Calculated properties

Within r2SCAN+rVV10, ammonium heptafluoroprotactinate (001) in P2$_{1}$/c (terminated by half a plane of H, with H beneath) is found to have an outward displacement of the outermost H atoms relative to the slab centre of -0.12 Å. Fe$_{2}$Rb$_{8}$O$_{7}$ (010) in P2$_{1}$/c (Rb-terminated, with Rb, O, FeO$_{2}$, Rb, Rb, O, Rb, Rb, FeO$_{2}$, O, Rb, Rb, Rb, Rb, O, FeO$_{2}$, Rb and Rb beneath) was studied in r2SCAN+U, where its outward displacement of the outermost Rb atoms relative to the slab centre equals -0.17 Å. Al$_{10}$Au$_{5}$Gd$_{2}$Si$_{2}$ (101) in I4/mmm (Al-terminated, with Au and Si beneath) was studied in DFT (r2SCAN), where its outward displacement of the outermost Al atoms relative to the slab centre equals -0.40 Å. The (10-2) surface of RhSi in P21/c (ending in Si over Rh) was studied in DFT (r2SCAN), where its outward displacement of the outermost Si atoms relative to the slab centre equals -0.21 Å.